compound  symmetry  theory  unscreened plasma frequency [eV]  Fermi-surface rms average of vF [×10⁵ m/s]  resistivity–mean free path product (ρλ) [×10⁻¹⁶ Ω m²]  min. plasma freq. [eV]  maximum plasma frequency [eV]  figure of merit ρλ along the optimal transport axis [×10⁻¹⁶ Ω m²]
La3 Sb2 Se1  P-3m1  r2SCAN+rVV10  3.15  6.05  30.7  2.60  3.40  26.7
Ir1 La4 S1 Te2  P2/m  r2SCAN+rVV10  2.32  2.96  28.6  1.84  2.69  21.7
B1 Np1 O1 P1  Pmc2_1  r2SCAN  0.60  1.49  233  0.40  0.80  137
Bi3 Pd12 Pt1  P4/mmm  r2SCAN  2.27  3.24  32.7  1.78  2.48  27.8
Sc2AuZn3  Pmm2  r2SCAN  4.37  5.08  14.0  3.29  5.79  8.49
Fe2Pd3Pt2  Cmmm  r2SCAN  6.06  5.68  8.06  2.01  7.36  5.52
Pd9CuGa2  P4/mmm  r2SCAN  3.89  2.94  11.0  3.71  3.98  10.8
Cr1 Pd6 Te2  I4mm  r2SCAN  2.24  2.13  22.8  1.65  2.48  18.7
Li2SrCu2As2  R-3m  r2SCAN  1.65  4.18  81.0  1.33  1.79  72.7
MnCu4Ga  Cmmm  r2SCAN  6.76  8.87  10.2  6.22  7.03  9.25
Br12 Sn3 Tl5  P-62m  r2SCAN+rVV10  0.62  1.24  170  0.43  0.89  93.4
La3 N6 Ta1 Y2  C2/m  r2SCAN  4.05  6.50  19.9  3.94  4.17  19.1